rhombohedral Cm5PS4 (R-3m) | r2SCAN | total magnetic moment: 0.00 μB per formula unit